First-principles data

Task: estimate the DFT-PBEsol result for Ga5N2P2Sb in I-4m2 (remark: doubtful).
Answer: DOS within ~0.2 eV of EF 0.117 states/eV per atom

Task: estimate the DFT-r2SCAN result for In6SnBi in P4/mmm.
Answer: CIELAB lightness L* 93, CIE 1976 a* coordinate 0.00, CIELAB b* (+ yellow, − blue) 0.00 and CIE 1976 a,b chroma 1

Task: estimate the DFT-HSE06 result for Na3LaO3 in P-31m.
Answer: formation energy from the elements -1.94 eV/atom

Q: What does TM give for HfWS2Se2 in C2/m (on the lattice of HfTiS2Se2)?
A: The DOS within ~0.2 eV of EF is 0.663 states/eV per atom.

Task: estimate the DFT-r2SCAN result for Hf5VSb2 in I4/mcm.
Answer: ε2 at 3 eV excluding the intraband (Drude) term 16 and ε2 at 5 eV excluding the intraband (Drude) term 9.8

Q: What does DFT-HSE06 give for Ce2SbS5Br in P2_1/c?
A: The computed Eg^dir is 2.70 eV.

Task: estimate the r2SCAN+rVV10 result for a (100) slab of Na2UTe2O10 in C2/m.
Answer: CBM depth below vacuum (semi-local functional) 3.10 eV and surface semilocal IP 5.51 eV

Task: estimate the DFT-r2SCAN result for CrPd8Pt2 in C2/m.
Answer: chromium 3d density of states at the Fermi energy per eV per chromium atom 1.81, palladium 4d density of states at the Fermi energy per eV per palladium atom 1.20 and platinum 5d density of states at the Fermi energy per eV per platinum atom 1.55

Task: estimate the DFT-PBEsol result for IrCu4Ag in P3m1.
Answer: volume 12.9 Å3/atom

Task: estimate the DFT-r2SCAN result for Y6As2PSe3 in C2/m.
Answer: N(EF) 0.33 per eV per atom

Task: estimate the r2SCAN+U result for K3Ba2PuO6 in C2/m.
Answer: average atomic basin volume of potassium from Bader analysis 20.6 Å^3, average atomic basin volume of barium from Bader analysis 25.0 Å^3, average atomic basin volume of plutonium from Bader analysis 15.1 Å^3 and average atomic basin volume of oxygen from Bader analysis 17.2 Å^3

Q: What does DFT-r2SCAN give for Li2CdIrF8 in Cmmm?
A: The asymptotic Curie temperature is 0.46 K.

Task: estimate the DFT-r2SCAN result for Ca3Ni2Cu2As4 in P-3m1.
Answer: volume 19.0 Å3/atom

Q: What does PBEsol+DMFT give for Sc2MnAgC in P4/mmm?
A: The largest long-lived d-shell local moment in the paramagnetic state is 2.522 μB and the largest instantaneous d-shell moment m_inst is 2.957 μB.

Task: estimate the DFT-r2SCAN result for La4YN4 in C2/m.
Answer: principal EFG component Vzz at the Y site 1.68 ×10²¹ V/m² and Y-site field-gradient asymmetry parameter 0.56

Q: What does DFT-HSE06 give for a randomly substituted solid solution of (Sc0.75Lu0.25)2O3 in Ia-3?
A: The bandgap calculated with spin–orbit coupling (SOC) is 5.55 eV.